monoclinic MgTeO4 (space group P2/c, no. 13); DFT (r2SCAN); elastic shear modulus 85 GPa; Young modulus 213 GPa
NbP(101)/ThSiO4(110) interface; r2SCAN+rVV10; shortest interatomic distance across the interface 1.75 angstrom; interface dipole (ID) 0.650 eV
tetragonal Ti2NiRh2CuAl2 (space group P-4m2, no. 115); DFT (r2SCAN); magnetic moment per atom 0.00 μB per atom
monoclinic La3Tc2O10 (space group C2/m, no. 12); DFT (r2SCAN); distance to the convex hull 3 meV atom⁻¹; cohesive energy of the solid 6.26 eV per atom; volumetric mass density 6.46 g cm⁻³